DFT results

Ti2Rh3Ir3 (Pmmm) by r2SCAN → permittivity at 633 nm (ε1) 13, permittivity at 633 nm (ε2) 43
monoclinic Re3Nd2B6 (C2/c) by r2SCAN → permittivity at 633 nm (ε1) 8.7, permittivity at 633 nm (ε2) 21
HfN (P63/mmc) by r2SCAN → permittivity at 633 nm (ε1) 2.1, permittivity at 633 nm (ε2) 4.5
hexagonal InPdDy (P-62m) by r2SCAN → permittivity at 633 nm (ε2) 15
tetragonal Al4Pt3PdBa2 (P-4m2) by r2SCAN → permittivity at 633 nm (ε1) -10, permittivity at 633 nm (ε2) 13
cubic Mg3Ca (Fm-3m) by r2SCAN → permittivity at 633 nm (ε1) -15, permittivity at 633 nm (ε2) 17
tetragonal Ni4ScBaP4 (P4/mmm) by r2SCAN → permittivity at 633 nm (ε1) 2.0, permittivity at 633 nm (ε2) 7.3
orthorhombic Mn2ScB4 (Immm) by r2SCAN → permittivity at 633 nm (ε1) 0.59, permittivity at 633 nm (ε2) 24
Ba2Zn3Al4Si (P-4m2) by r2SCAN → permittivity at 633 nm (ε1) 0.29, permittivity at 633 nm (ε2) 24
Mg3ZnGa2 (Cmmm) by r2SCAN → permittivity at 633 nm (ε1) -14, permittivity at 633 nm (ε2) 14
MgRhGe (Pnma) by r2SCAN → permittivity at 633 nm (ε1) -4.4, permittivity at 633 nm (ε2) 17
orthorhombic Pd3Y4Ge (Pmm2) by r2SCAN → permittivity at 633 nm (ε1) -3.1, permittivity at 633 nm (ε2) 14
orthorhombic Sn4Rh5Ba2 (Fmmm) by r2SCAN → permittivity at 633 nm (ε1) -0.48, permittivity at 633 nm (ε2) 13
Ca2RhCu3Ga4 (P-4m2) by r2SCAN → permittivity at 633 nm (ε1) -15, permittivity at 633 nm (ε2) 15
Fe4CoPt3 (I4/mmm) by r2SCAN → permittivity at 633 nm (ε1) 0.21, permittivity at 633 nm (ε2) 26
tetragonal ZnCu7Ca2 (P-4m2) by r2SCAN → permittivity at 633 nm (ε1) -15, permittivity at 633 nm (ε2) 8.2
orthorhombic Zn3RuY4 (Pmmm) by r2SCAN → permittivity at 633 nm (ε1) 4.9, permittivity at 633 nm (ε2) 17
tetragonal Al2GaPtLa (I4mm) by r2SCAN → permittivity at 633 nm (ε1) -5.1, permittivity at 633 nm (ε2) 21
tetragonal CuNi2Zr2 (P4/mbm) by r2SCAN → permittivity at 633 nm (ε1) -1.4, permittivity at 633 nm (ε2) 22
orthorhombic Au3Sr (Pnma) by r2SCAN → permittivity at 633 nm (ε1) -4.7, permittivity at 633 nm (ε2) 12
trigonal AlV8Nb3 (P3m1) by r2SCAN → permittivity at 633 nm (ε1) -0.40, permittivity at 633 nm (ε2) 32
orthorhombic SnPtPr (Pnma) by r2SCAN → permittivity at 633 nm (ε1) 0.45, permittivity at 633 nm (ε2) 12
trigonal Ti3SiCN (P-3m1) by r2SCAN → permittivity at 633 nm (ε1) -3.5, permittivity at 633 nm (ε2) 19
CaNiCu (Cm) by r2SCAN → permittivity at 633 nm (ε1) -5.7, permittivity at 633 nm (ε2) 15
Sr2Cu3Zn (Fmmm) by r2SCAN → permittivity at 633 nm (ε1) -9.1, permittivity at 633 nm (ε2) 10
orthorhombic AlGa5Sc6 (Immm) by r2SCAN → permittivity at 633 nm (ε1) -1.6, permittivity at 633 nm (ε2) 28
orthorhombic Zn2Pt2Ta (Cmmm) by r2SCAN → permittivity at 633 nm (ε1) -0.14, permittivity at 633 nm (ε2) 24
trigonal Au2PdTe6 (P-31m) by r2SCAN+rVV10 → permittivity at 633 nm (ε1) -27, permittivity at 633 nm (ε2) 14
AgSnTe3 (C2/m) by r2SCAN+rVV10 → permittivity at 633 nm (ε1) 2.6, permittivity at 633 nm (ε2) 15
tetragonal Pt2Rh4Y2B (I4/mmm) by r2SCAN → permittivity at 633 nm (ε1) 9.4, permittivity at 633 nm (ε2) 22
hexagonal GaNiHf (P-62c) by r2SCAN → permittivity at 633 nm (ε1) 12, permittivity at 633 nm (ε2) 26
TiPdBi (I4/mmm) by r2SCAN → permittivity at 633 nm (ε1) 0.18, permittivity at 633 nm (ε2) 15